Calculated properties

- Al2 Cu2 S3 Se1 in C2, Cu antisite on the Al site: r²SCAN with HSE06 band edges relaxation energy E_rel (hole capture, initial charge -2) 0.09 eV, PL band width W(300 K) for hole capture by the -2 state 0.16 eV